* Mo5Sc (space group No. 12), (001) in-plane biaxial strain of +1.5%: HSE volume 16.4 Å³ per atom
* Au3Zr (100) (space group No. 59), film 9.6 angstroms in thickness: r2SCAN+SOC work function 4.67 eV
* Nb7Ti2 (space group No. 12), P = 2 GPa: GGA-PBEsol density of states within about 0.2 eV of the Fermi level 1.512 states/eV per atom, shear modulus (Hill average) 35.83 GPa, Young's modulus (Hill average) 100.5 GPa, Poisson's ratio (Hill average) 0.403, longitudinal speed of sound in a polycrystal 5.219 km/s, transverse speed of sound in a polycrystal 2.108 km/s
* wurtz-stannite Cu2MgSe4Si, Cd substituting for Cu, 1 of 8 replaced: HSE theoretical widest gap near the Fermi level 1.827 eV, theoretical gap between filled and empty levels 0.000 eV
* CoCuMg2Zn2 (space group No. 12): GGA-PBEsol longitudinal speed of sound in a polycrystal 5.473 km/s, transverse speed of sound in a polycrystal 3.044 km/s, elastic Debye temperature 416.2 K
* As3Sc4Se (space group No. 221): GGA-PBEsol volume 19.7 Å³ per atom
* Au5Ge2La4 (space group No. 10): r²SCAN states at the Fermi level 0.57 per eV per atom
* NiSb2 (010) [Pnnm]/Mn3Ga (001) [I4/mmm] stack: r2SCAN+rVV10 work of separation 2.45 J/m², shortest distance across 2.49 Å, contact potential 0.520 eV